DFT results

| Formula | Symmetry | Functional | Result |
|---|---|---|---|
| ZnSbBr | Cmcm | rev-vdW-DF2 | cell volume V (12 atoms) 364.3 Å³; volume per atom 30.36 Å³ |
| Cu2NiSi | P21/m | r2SCAN | cell volume V 89.36 Å³; number of atoms in the cell 8; volume per atom 11.17 Å³ |